| formula | symmetry | case | functional | remark | energy of substitution [eV] |
|---|---|---|---|---|---|
| Ir₅Rh | Amm2 | Rh-site Ag, 1 in every 6 substituted | r²SCAN+D3(BJ)-ATM | - | 1.38 |
| CsCl-type AlPd | - | Al-site Ge, 1 in every 16 substituted | r²SCAN+rVV10 | doubtful: it includes the strain energy of another functional's geometry | 1.65 |